MACE-MPA-0 (machine-learned potential) predicts that Ni3HgAlGa [Pmmm] has a cell volume V (Z = 2) of 160.9 Å³.
HSE06 predicts that NaSrZnBi [F-43m] has a cell volume V of 479.9 Å³ and a number of atoms in the cell of 16.
r2SCAN gives CdSrRb<sub>2</sub>Sb<sub>2</sub> [P-4m2] a cell volume V (6 atoms) of 235.4 Å³ and a volume per atom of 39.23 Å³.
r2SCAN gives Ga<sub>5</sub>V<sub>2</sub> [P4/mbm] a cell volume V of 216.3 Å³ and a number of atoms in the cell of 14.
LDA predicts that TiO<sub>2</sub> [P3<sub>2</sub>21] has a cell volume V (Z = 3) of 173.0 Å³ and a volume per atom of 19.23 Å³.
r2SCAN gives B2O3 [Ia-3] a cell volume V (120 atoms) of 2119 Å³.
SevenNet-0 (machine-learned potential) predicts that ordered Mg<sub>0.125</sub>Hg<sub>0.875</sub>O [P3m1] has a cell volume V (16 atoms) of 281.6 Å³.
rev-vdW-DF2 predicts that GeSb<sub>2</sub>S<sub>2</sub>Te<sub>2</sub> [R3m] has a cell volume V (hexagonal axes) of 566.3 Å³, a number of formula units Z of 3 and a volume per atom of 26.97 Å³.
r2SCAN+rVV10 predicts that Cr<sub>4</sub>SrSe<sub>8</sub> [R-3m] has a cell volume V (hexagonal axes, Z = 3) of 964.9 Å³.
PBE gives W<sub>3</sub>TeO<sub>12</sub> [Pmmm] a cell volume V (Z = 1) of 223.4 Å³.
r2SCAN+U+rVV10 gives Mn<sub>5</sub>Na<sub>2</sub>Cl<sub>12</sub> [C2/m] a cell volume V (Z = 2) of 921.5 Å³ and a volume per atom of 24.25 Å³.
PBEsol gives InPd<sub>6</sub>Gd<sub>2</sub> [P-3m1] a cell volume V of 166.7 Å³ and a number of atoms in the cell of 9.
r2SCAN gives zinc-blende CdSe a cell volume V of 230.3 Å³ and a number of formula units Z of 4.
r2SCAN gives LuYLi2S4 [I-4m2] a cell volume V (16 atoms) of 320.6 Å³.
r2SCAN predicts that Fe2SiP [P21] has a cell volume V (8 atoms) of 85.76 Å³.
Stillinger-Weber (force field) predicts that Cd<sub>4</sub>Se<sub>3</sub>S [P-43m] has a cell volume V of 215.6 Å³ and a number of formula units Z of 1.
r2SCAN+rVV10 gives SnZrS<sub>2</sub>Se<sub>2</sub> [Pm] a cell volume V (Z = 1) of 148.9 Å³.
vdW-DF-cx gives Al<sub>2</sub>GaZn<sub>2</sub> [I4/mmm] a cell volume V of 176.9 Å³ and a number of atoms in the cell of 10.
r2SCAN+rVV10 gives HgIn2SiTe4 [I-42m] a cell volume V of 489.0 Å³ and a number of atoms in the cell of 16.
PBE gives W<sub>3</sub>S<sub>8</sub> [Cmmm] a cell volume V (Z = 2) of 458.1 Å³ and a volume per atom of 20.82 Å³.
GFN1-xTB (tight binding) gives In3Ga2AlN6 [P3m1] a cell volume V of 178.8 Å³ and a number of formula units Z of 1.
r2SCAN+rVV10 gives YTe<sub>3</sub> [Cmcm] a cell volume V (16 atoms) of 479.8 Å³.
CHGNet 0.3.0 (machine-learned potential) gives CrZnLa2O6 [R-3] a cell volume V (hexagonal axes, 30 atoms) of 366.8 Å³.
r2SCAN predicts that Ni<sub>2</sub>PtRh<sub>4</sub>Co [Cm] has a cell volume V (Z = 2) of 209.0 Å³ and a volume per atom of 13.07 Å³.
r2SCAN+rVV10 predicts that NiOBr [Pmmn] has a cell volume V (6 atoms) of 95.76 Å³.
EAM (force field) gives FeNi [P4mm] a cell volume V of 67.84 Å³ and a number of atoms in the cell of 6.
r2SCAN predicts that Re<sub>2</sub>C [P6<sub>3</sub>/mmc] has a cell volume V (6 atoms) of 69.06 Å³.
LDA gives Al5Bi2AsSe3 [Pmm2] a cell volume V of 295.9 Å³ and a number of formula units Z of 1.
HSE06 gives beta2-UNa<sub>2</sub>F<sub>6</sub> a cell volume V of 116.3 Å³ and a number of atoms in the cell of 9.
r2SCAN+rVV10 gives PbP [R3m] a cell volume V (hexagonal axes) of 336.6 Å³, a number of atoms in the cell of 12 and a volume per atom of 28.05 Å³.
HSE06 gives Sr<sub>2</sub>As<sub>2</sub>O<sub>2</sub>Se<sub>3</sub> [C2/m] a cell volume V (Z = 2) of 401.9 Å³.
PBE predicts that HfBa<sub>3</sub>O<sub>5</sub> [I4/mcm] has a cell volume V (36 atoms) of 697.6 Å³ and a volume per atom of 19.38 Å³.